Simulation summary

When FeNiPdPt in Pmmm is calculated with RPBE, the net magnetisation per formula unit is 4.66 Bohr magnetons. When Cu₂HgSSe₃Sn in Cm is calculated with hybrid DFT (HSE06), the net magnetisation per formula unit is 0.00 Bohr magnetons. When AcLuO₃ in Pnma is calculated with DFT (r2SCAN), the net magnetisation per formula unit is 0.00 Bohr magnetons. When BGa₂H₁₂Li₃ in P1 is calculated with DFT (r2SCAN), the net magnetisation per formula unit is 0.00 Bohr magnetons.